DFT-r2SCAN run on Nb2TaTi (space group P4/mmm) finished: zz component of the Ti electric-field-gradient tensor in its principal axis system = 0.77 ×10²¹ V/m², asymmetry parameter of the electric field gradient at Ti = 0.00, Ti quadrupolar coupling constant C_Q (absolute value) = 4.61 MHz, highest pure quadrupole resonance frequency of titanium = 0.988 MHz, zz component of the Ta electric-field-gradient tensor in its principal axis system = -5.60 ×10²¹ V/m², asymmetry parameter of the electric field gradient at Ta = 0.00
DFT-r2SCAN run on Mo5W2Nb5 (space group C2/m) finished: zz component of the W electric-field-gradient tensor in its principal axis system = 3.01 ×10²¹ V/m², asymmetry parameter of the electric field gradient at W = 0.03